First-principles data

Hf2TiVO8 (Pmmm), neutral Ti-on-Hf antisite (site 2 of 2), 36-atom cell, from the pure elements; HSE (remark: doubtful: it includes the strain energy of another functional's geometry); defect formation energy: 1.33 eV
rhombohedral ordered Hf$_{0.5}$Ti$_{0.5}$N (R$\bar{3}$m), neutral Hf monovacancy (V$_{\mathrm{Hf}}$), supercell size: 28 atoms, reference: pure elements; HSE (remark: doubtful: it includes the strain energy of another functional's geometry); defect formation energy: 1.55 eV
trigonal Y-Ir-Pd-Al compound Y$_{3}$IrPd$_{2}$Al$_{3}$ (P31m), neutral Al on the Y site (Al$_{\mathrm{Y}}$), supercell size: 27 atoms, reference: pure elements; HSE (remark: doubtful: it includes the strain energy of another functional's geometry); defect formation energy: 1.01 eV
YCo4Ni8 (C2/m), neutral Co-on-Ni antisite (10-fold site), 26-atom cell, from the pure elements; MACE-MPA-0 (machine-learned potential); defect formation energy: 0.08 eV
orthorhombic Mn-Fe-Ni compound Mn$_{3}$FeNi$_{12}$ (Cmmm), neutral Fe on the Mn site (Fe$_{\mathrm{Mn}}$) (site 2 of 2), supercell size: 32 atoms, reference: pure elements; GGA-PBEsol; defect formation energy: -0.03 eV
orthorhombic HgCs$_{2}$ClBr$_{3}$ (Immm), neutral Cs monovacancy (V$_{\mathrm{Cs}}$), supercell size: 35 atoms, reference: pure elements; DFT-LDA; defect formation energy: 4.71 eV
monoclinic ordered Ge$_{0.8}$Si$_{0.2}$ (Cm), neutral Ge monovacancy (V$_{\mathrm{Ge}}$) (site 5 of 8), 50-atom simulation cell, Ge-rich chemical potentials; MACE-MPA-0 (machine-learned potential); defect formation energy: 2.06 eV
tetragonal barium iridium silver carbide (Ba$_{2}$IrAgC) (P4/mmm), neutral Ir on the Ag site (Ir$_{\mathrm{Ag}}$), supercell size: 30 atoms, reference: pure elements; HSE (remark: doubtful: it includes the strain energy of another functional's geometry); defect formation energy: 1.22 eV
Zr2Ni12P7 (P-6), neutral P vacancy, site 1e at 2/3 1/3 0, P-rich; r²SCAN; defect formation energy: 1.75 eV
alpha-Fe2O3 (R-3c), neutral O vacancy, O-rich; r2SCAN+U; defect formation energy: 4.06 eV
triclinic indium gallium antimonide (In$_{3}$Ga$_{4}$Sb$_{7}$) (P1), neutral In monovacancy (V$_{\mathrm{In}}$) (site 2 of 3), supercell size: 28 atoms, reference: pure elements; rev-vdW-DF2 (remark: doubtful: it includes the strain energy of another functional's geometry); defect formation energy: 1.60 eV
monoclinic indium aluminum phosphide (In$_{6}$AlP$_{7}$) (Cm), neutral In monovacancy (V$_{\mathrm{In}}$) (site 3 of 3), supercell size: 28 atoms, reference: pure elements; AM05 (remark: doubtful: it includes the strain energy of another functional's geometry); defect formation energy: 4.19 eV
monoclinic strontium silver germanide (Sr$_{2}$AgGe$_{2}$) (C2/m), neutral Ge self-interstitial (Ge$_{\mathrm{i}}$), supercell size: 30 atoms, reference: pure elements; r²SCAN (remark: doubtful: it includes the strain energy of another functional's geometry); defect formation energy: 1.73 eV
hexagonal nickel germanide (Ni$_{5}$Ge$_{3}$) (P6$_{3}$/mcm), neutral Ni self-interstitial (Ni$_{\mathrm{i}}$), 32-atom simulation cell, Ni-rich chemical potentials; GGA-PBEsol; defect formation energy: -0.14 eV
orthorhombic Eu-Pd-Cd compound EuPdCd (Pnma), neutral Pd monovacancy (V$_{\mathrm{Pd}}$), Pd-rich regime; r²SCAN; defect formation energy: 1.53 eV
tetragonal titanium cobalt silicide (TiCoSi) (P4/nmm), neutral Si on the Co site (Si$_{\mathrm{Co}}$), supercell size: 24 atoms, reference: pure elements; r²SCAN; defect formation energy: 0.43 eV
triclinic Nb$_{5}$TaAsP$_{5}$ (P1), neutral P self-interstitial (P$_{\mathrm{i}}$), supercell size: 48 atoms, reference: pure elements; r2SCAN+D3(BJ)-ATM (remark: doubtful); defect formation energy: 3.14 eV
CaFeNiSi2 (I-4m2), neutral Si-on-Fe antisite, 45-atom cell, from the pure elements; SCAN+rVV10 (remark: doubtful: it includes the strain energy of another functional's geometry); defect formation energy: 0.44 eV
cubic Zr-Co-Zn-In compound ZrCoZnIn (F$\bar{4}$3m), neutral In monovacancy (V$_{\mathrm{In}}$), supercell size: 32 atoms, reference: pure elements; r2SCAN+rVV10 (remark: doubtful: it includes the strain energy of another functional's geometry); defect formation energy: 1.24 eV
rhombohedral palladium telluride (Pd$_{3}$Te$_{8}$) (R$\bar{3}$), neutral Pd monovacancy (V$_{\mathrm{Pd}}$), 33-atom simulation cell, Pd-rich chemical potentials; r²SCAN; defect formation energy: 1.35 eV
CeFeGe2 (P21/m), neutral Fe vacancy, Fe-rich; r²SCAN; defect formation energy: 0.43 eV
monoclinic calcium indium tin telluride (CaIn$_{2}$SnTe$_{4}$) (P2/m), neutral Te self-interstitial (Te$_{\mathrm{i}}$), supercell size: 32 atoms, reference: pure elements; r²SCAN; defect formation energy: 1.54 eV
rhombohedral Ca-Mn-Rh compound Ca$_{2}$MnRh$_{3}$ (R$\bar{3}$m), neutral Mn on the Rh site (Mn$_{\mathrm{Rh}}$), supercell size: 36 atoms, reference: pure elements; MACE-MPA-0 (machine-learned potential); defect formation energy: 0.96 eV
CaScCuS2Te (Cmcm), neutral Cu vacancy, 36-atom cell, from the pure elements; GGA-PBEsol; defect formation energy: 0.33 eV